Calculated properties

polar orthorhombic zirconia, chromium atom occupying a zirconium lattice site / r2SCAN with HSE06 band edges / emission bandwidth at 300 K for electron capture by a center of charge 0 0.72 eV
Ga5 Ti2 (P4/mbm, No. 127), neutral gallium-on-titanium antisite defect, 42-atom cell, Ga-rich growth conditions / r2SCAN meta-GGA / formation enthalpy 0.27 eV
Cs3BP2 (C2/c) / r2SCAN+rVV10 / average on-site force constant of Cs 28 N/m / average on-site force constant of B 291 N/m / average on-site force constant of P 161 N/m
CaSnB2S6 (R-3) / r2SCAN shifted to the HSE06 gap / computed offset of the absorption onset above the band gap 0.24 eV / threshold energy for direct absorption of 10 per micrometer 2.61 eV / direct optical absorption coefficient α at λ = 589 nm 1.4 per μm / theoretical maximum power conversion efficiency of a 0.5 μm thick solar cell from direct absorption 17.7 %